Task: estimate the r²SCAN+rVV10 result for ordered CsGdSe1.5S0.5 in No. 156.
Answer: mean Bader charge (Cs) 0.77 e, mean Bader charge (Gd) 1.89 e, mean Bader charge (Se) -1.32 e and mean Bader charge (S) -1.38 e

Task: estimate the r²SCAN+rVV10 result for C6H13NO2 in No. 1.
Answer: mean Bader charge (C) 0.35 e, mean Bader charge (H) 0.13 e, mean Bader charge (O) -1.28 e and mean Bader charge (N) -1.18 e

Task: estimate the r2SCAN meta-GGA result for UNiGa5 in No. 123.
Answer: mean Bader charge (U) 1.19 e, mean Bader charge (Ni) -0.57 e and mean Bader charge (Ga) -0.12 e

Task: estimate the r2SCAN meta-GGA result for La2RuRhP2O2 in No. 115.
Answer: mean Bader charge (La) 2.01 e, mean Bader charge (Ru) -0.07 e, mean Bader charge (Rh) -0.26 e, mean Bader charge (P) -0.50 e and mean Bader charge (O) -1.34 e

Task: estimate the r2SCAN meta-GGA result for Ca2Cu3AuGa4 in No. 115.
Answer: mean Bader charge (Ca) 1.41 e, mean Bader charge (Cu) -0.50 e, mean Bader charge (Au) -1.06 e and mean Bader charge (Ga) -0.07 e

Task: estimate the r²SCAN+U result for KNpTaO6 in No. 74.
Answer: mean Bader charge (K) 0.93 e, mean Bader charge (Np) 2.90 e, mean Bader charge (Ta) 3.07 e and mean Bader charge (O) -1.15 e

Task: estimate the r2SCAN meta-GGA result for Dy3PbC in No. 221.
Answer: mean Bader charge (Dy) 1.44 e, mean Bader charge (Pb) -2.07 e and mean Bader charge (C) -2.24 e

Q: What does r2SCAN meta-GGA give for thallium tetrafluoroaluminate (TlAlF4) in No. 140?
A: The mean Bader charge (Tl) is 0.90 e, the mean Bader charge (Al) is 2.65 e and the mean Bader charge (F) is -0.89 e.

Q: What does r2SCAN meta-GGA give for TiTa2V2B6 in Cmmm?
A: The mean Bader charge (Ti) is 1.54 e, the mean Bader charge (Ta) is 1.16 e, the mean Bader charge (V) is 1.05 e and the mean Bader charge (B) is -0.99 e.

Q: What does r²SCAN+U give for Ba4CuIr2O9 in No. 1?
A: The mean Bader charge (Ba) is 1.58 e, the mean Bader charge (Cu) is 1.03 e, the mean Bader charge (Ir) is 1.63 e and the mean Bader charge (O) is -1.18 e.

Q: What does r2SCAN meta-GGA give for RhPt8Ga6 in R-3?
A: The mean Bader charge (Rh) is -0.38 e, the mean Bader charge (Pt) is -0.61 e and the mean Bader charge (Ga) is 0.88 e.

Q: What does r2SCAN meta-GGA give for Ho2Pt9Ge3 in C2/c?
A: The mean Bader charge (Ho) is 1.80 e, the mean Bader charge (Pt) is -0.64 e and the mean Bader charge (Ge) is 0.71 e.

Q: What does r2SCAN meta-GGA give for Hf5FeRu4 in No. 123?
A: The mean Bader charge (Hf) is 1.52 e, the mean Bader charge (Fe) is -1.24 e and the mean Bader charge (Ru) is -1.59 e.

Task: estimate the r²SCAN+rVV10 result for LaCeSe3 in No. 62.
Answer: mean Bader charge (La) 1.83 e, mean Bader charge (Ce) 1.80 e and mean Bader charge (Se) -1.21 e

Task: estimate the r2SCAN meta-GGA result for La8RhGa2 in No. 12.
Answer: mean Bader charge (La) 0.71 e, mean Bader charge (Rh) -2.13 e and mean Bader charge (Ga) -1.76 e

Q: What does r2SCAN meta-GGA give for CaIrZnSn in No. 36?
A: The mean Bader charge (Ca) is 1.39 e, the mean Bader charge (Ir) is -1.53 e, the mean Bader charge (Zn) is 0.13 e and the mean Bader charge (Sn) is 0.01 e.

Q: What does r2SCAN meta-GGA give for LaIrAuGe2 in No. 129?
A: The mean Bader charge (La) is 1.65 e, the mean Bader charge (Ir) is -1.26 e, the mean Bader charge (Au) is -0.69 e and the mean Bader charge (Ge) is 0.15 e.

Q: What does r2SCAN meta-GGA give for Ba3AgSbO6 in No. 167?
A: The mean Bader charge (Ag) is 0.53 e, the mean Bader charge (Ba) is 1.56 e, the mean Bader charge (Sb) is 2.93 e and the mean Bader charge (O) is -1.36 e.

Q: What does r2SCAN meta-GGA give for SrNi3Sn2 in No. 194?
A: The mean Bader charge (Sr) is 1.37 e, the mean Bader charge (Ni) is -0.33 e and the mean Bader charge (Sn) is -0.18 e.

Q: What does r²SCAN+U+rVV10 give for CsFe2Cl6 in C2?
A: The mean Bader charge (Cs) is 0.90 e, the mean Bader charge (Fe) is 1.45 e and the mean Bader charge (Cl) is -0.63 e.

Q: What does r2SCAN meta-GGA give for AgGa5 in No. 65?
A: The mean Bader charge (Ag) is -0.22 e and the mean Bader charge (Ga) is 0.04 e.

Q: What does r2SCAN meta-GGA give for KMgPO4 in P21/c?
A: The mean Bader charge (K) is 0.88 e, the mean Bader charge (Mg) is 1.77 e, the mean Bader charge (P) is 3.88 e and the mean Bader charge (O) is -1.63 e.

Task: estimate the r2SCAN meta-GGA result for La2CoCu3Ge4 in No. 115.
Answer: mean Bader charge (La) 1.53 e, mean Bader charge (Co) -0.10 e, mean Bader charge (Cu) -0.29 e and mean Bader charge (Ge) -0.52 e

Task: estimate the r2SCAN meta-GGA result for MgTaIr2 in No. 47.
Answer: mean Bader charge (Mg) 1.61 e, mean Bader charge (Ta) 1.59 e and mean Bader charge (Ir) -1.60 e

Q: What does r2SCAN meta-GGA give for Bi2PtIrO8 in No. 10?
A: The mean Bader charge (Bi) is 2.17 e, the mean Bader charge (Pt) is 1.65 e, the mean Bader charge (Ir) is 2.02 e and the mean Bader charge (O) is -1.00 e.

Q: What does r²SCAN+rVV10 give for SnSb2O3Br2 in No. 11?
A: The mean Bader charge (Sn) is 1.33 e, the mean Bader charge (Sb) is 1.89 e, the mean Bader charge (O) is -1.29 e and the mean Bader charge (Br) is -0.62 e.

Q: What does r2SCAN meta-GGA give for Co12Ni17 in No. 217?
A: The mean Bader charge (Co) is 0.08 e and the mean Bader charge (Ni) is -0.06 e.

Task: estimate the r²SCAN+U+rVV10 result for LiV3Cl8 in No. 166.
Answer: mean Bader charge (Li) 0.91 e, mean Bader charge (V) 1.56 e and mean Bader charge (Cl) -0.70 e

Q: What does r2SCAN meta-GGA give for Mn2Cu5Au5 in No. 12?
A: The mean Bader charge (Mn) is 0.97 e, the mean Bader charge (Cu) is 0.19 e and the mean Bader charge (Au) is -0.58 e.

Task: estimate the r2SCAN meta-GGA result for Mo3P2 in No. 62.
Answer: mean Bader charge (Mo) 0.67 e and mean Bader charge (P) -1.00 e

Task: estimate the r2SCAN meta-GGA result for Ba2NiPt6Si in No. 166.
Answer: mean Bader charge (Ba) 1.36 e, mean Bader charge (Ni) 0.11 e, mean Bader charge (Pt) -0.69 e and mean Bader charge (Si) 1.30 e

Task: estimate the r2SCAN meta-GGA result for AlRhO3 in No. 194.
Answer: mean Bader charge (Al) 2.58 e, mean Bader charge (Rh) 1.38 e and mean Bader charge (O) -1.32 e